r²SCAN+D3(BJ) gives ScTiP2 (scandium titanium phosphide) in R-3m, #166 (pressurized to 5 GPa) an average DOS within approximately ±0.2 eV of the Fermi level of 0.471 states/eV per atom and a mean Fermi velocity ⟨v_F⟩ of 4.750 10⁵ m/s.

rVV10 gives ordered HfSnS3.5Se0.5 in P3m1, #156 an orientationally averaged effective hole mass (harmonic average) of 0.519 m₀, a G_Hill of 22.40 GPa, a Hill-averaged Young's modulus of 56.03 GPa, a c11 of 124.6 GPa and a c12 of 29.50 GPa.

DFT-HSE06 predicts that a random substitutional alloy of Hf0.9Zr0.1S3 in P21/m, #11 has an E_c(Γ) − E_VBM of 1.99 eV, a band gap to the lowest conduction band at (0.5, 0, 0) on the Brillouin zone boundary of 2.33 eV and a band gap to the lowest conduction band at (0.5, 0, −0.5) on the Brillouin zone boundary of 2.37 eV.

DFT-r2SCAN gives the Sc-Ni compound ScNi5 in F-43m, #216 a principal EFG component V_zz at the Sc site of 0.00 ×10²¹ V/m².

DFT-r2SCAN gives Sc12ZnIn3 in P4/mmm a d ln M/d ln V of 0.32 and a bulk modulus B of 64.0 GPa.

DFT-HSE06 gives LiMnFeF6 (lithium manganese iron fluoride) in P321, #150 a size of the largest magnetic moment inside any manganese atomic sphere of 4.23 μB and a size of the largest magnetic moment inside any iron atomic sphere of 4.10 μB.

DFT-r2SCAN gives MgNi15Ge4 (magnesium nickel germanide) in P4/mmm, #123 an electronic DOS at the Fermi energy of 0.55 per eV per atom.

DFT-r2SCAN gives a NbRh/BP(110) stack an interfacial energy of 1.06 J m-2.

DFT-r2SCAN gives the Y-Ga-Sn compound Y8GaSn2 in C2/m, #12 a calculated bandgap energy of 0.00 eV.

DFT-r2SCAN predicts that the Nb-Ga compound NbGa4 in Im-3m, #229 has a calculated bandgap energy of 0.00 eV.

DFT-r2SCAN predicts that CuAu-ordered In0.5Ga0.5P has a P rms vibrational amplitude per axis at 0 K of 4.8 pm, a P rms vibrational amplitude per axis at room temperature of 8.6 pm, a Ga rms vibrational amplitude per axis at 0 K of 4.3 pm, a Ga rms vibrational amplitude per axis at room temperature of 9.0 pm, an In rms vibrational amplitude per axis at 0 K of 3.9 pm and an In rms vibrational amplitude per axis at room temperature of 9.3 pm.

DFT-r2SCAN predicts that Sc2Se3 in Fddd (at 600 K) has a phononic part of the thermal conductivity for heat flow along the crystallographic a axis of 2.1 W/mK, a b-axis lattice thermal conductivity of 2.1 W/mK and a lattice thermal conductivity along the c axis of 2.0 W/mK.

r²SCAN+U+rVV10 predicts that the (001) face of Fe(NO3)2 in C2/c, #15 has a surface formation energy of 0.30 J m-2.

DFT-r2SCAN gives the Y-Mg-Sn compound YMg5Sn6 in C2/m, #12 an yttrium 4d density of states at the Fermi energy per eV per yttrium atom of 0.99, a tin 5s density of states at the Fermi energy per eV per tin atom of 0.058 and a tin 5p density of states at the Fermi energy per eV per tin atom of 0.40.

DFT-r2SCAN predicts that SmRh3Ge2 in Imma has a ΔE_f of -0.90 eV per atom.

SevenNet-0 (machine-learned potential) predicts that CaPdBr5 in C2/c has a ΔE_f of -1.14 eV per atom.

DFT-r2SCAN gives the (131) face of Sc6Se2S3 in C2/m, #12 (Sc6Se2S3 termination above Sc6Se2S3) an outward relaxation of surface S atoms relative to the slab center of 0.17 Å and an outward relaxation of surface Se atoms relative to the slab center of 0.29 Å.

DFT-r2SCAN predicts that Bi2MnGeS6 in R3, #146 has a bulk modulus B_0 of 54 GPa.

r²SCAN+rVV10 with HSE06 band edges predicts that Pm-3m ScAl3(100) on Fm-3m NaBr(100) (remark: this method failed a lab check: a barrier's change between two metals on one substrate) has a Φ_Bn of 0.817 eV and a Φ_Bp of 4.52 eV.

DFT-r2SCAN predicts that the Cd 3d core level of Cu2CdSiS4 in Pmn21 (reference: cadmium, in space group 194) has a BE relative to the VBM of 405.32 eV, a core-electron binding energy shift (ΔCEBE) of 0.12 eV, an initial-state contribution to the core-level shift of -0.88 eV and a core-level shift due to final-state effects of 1.01 eV.

r²SCAN with HSE06 band edges predicts that antimony at the tellurium position (Sb_Te) in SnTe3O8 in Ia-3, #206 has a number of singly occupied orbitals in the +1 charge state of 0.00, a number of singly occupied orbitals in the 0 charge state of 1 and a number of singly occupied orbitals in the -1 charge state of 0.00.

r²SCAN shifted to the HSE06 gap predicts that BiAuO2 (bismuth gold oxide) in P63/mmc, #194 has a n(E ⊥ c) at 589 nm of 2.68 and a refractive index n_c at 589 nm of 2.46.

DFT-r2SCAN predicts that a single indium impurity atom in Heusler Co2FeGe in Fm-3m, #225 (remark: it replaces Ge) has a solution energy E_sol at solute saturation of 0.51 eV and a volume change ΔV of 5.4 Å³ per solute atom.

r²SCAN with HSE06 band edges predicts that lanthanum at the barium position (La_Ba) in Ba6SnNb4O18 (barium tin niobium oxide) in R-3m, #166 (Wyckoff 6c, x = 0, y = 0, z = 0.09) (remark: further charges may be stable) has a (+/0) charge transition level above the VBM of 3.99 eV.

DFT-r2SCAN predicts that Li2TeO4 in P4122, #91 (at T = 300 K) has a frequency at which the normalised accumulated lattice thermal conductivity for 100 nm crystallites reaches 50% of 59 cm^-1 and a frequency at which the normalised accumulated lattice thermal conductivity for 100 nm crystallites reaches 90% of 192 cm^-1.

r²SCAN shifted to the HSE06 gap gives Sr3SF3 in R-3 a n(0) of 2.05, a high-frequency relative permittivity of 4.19, a long-wavelength birefringence of 0.129, a Δn(589 nm) of 1.051 and a threshold energy for direct absorption of 1 per micrometer of 1.81 eV.

DFT-r2SCAN predicts that the Nb-Rh-Sn compound Nb6RhSn in Pm-3, #200 has an unscreened plasma frequency of 3.22 eV, a root-mean-square Fermi velocity of 2.19 ×10⁵ m/s and an electrical resistivity times electron MFP of 11.8 ×10⁻¹⁶ Ω m².

DFT-r2SCAN predicts that the (010) surface of BaWN3 in C2/m (5.8 Å film) has a calculated minimum direct band gap of 0.979 eV.

r²SCAN+rVV10 gives CuAuCl4 (copper gold chloride) in C2/c, #15 an effective mass of electrons of 5.60 m₀.

r²SCAN+rVV10 gives amorphous Nb53Ta47 oxide (remark: a learned potential made the glass; the cells have voids; this method failed its lab check; its conductivities tend to be low) an Allen-Feldman thermal conductivity at room temperature of 0.664 W/mK and a thermal diffusivity D at room temperature of 0.322 mm²/s.

DFT-r2SCAN gives La2MnIrN4 in I4/mmm a density of 8.76 g/cc, an energy relative to the most stable decomposition products of 62 meV/atom, a cohesive energy of 5.63 eV per atom and a DOS at E_F of 0.34 per eV per atom.

DFT-r2SCAN predicts that Ba2AgCuTe2F2 in P-4m2, #115 has a mean atomic volume of 24.1 Å³ per atom.